Calculated properties

| Crystal | Space group | Functional | Magnetic ions' share of the states at the poorer edge of that gap [%] |
|---|---|---|---|
| BiCoO3 | Pnma | PBEsol+DMFT at 600 K | 47 |